We ran GGA-PBEsol on Mn8C3N (space group C2/m, No. 12) and found that its mixing enthalpy with respect to Pnnm Mn2N and Pnnm Mn2C is -7.074 meV/atom, its νH is 0.262, its vL (polycrystal) is 6.994 km s⁻¹, its transverse wave speed cT in a polycrystalline solid is 3.973 km s⁻¹ and its θD from elastic constants is 624.7 K.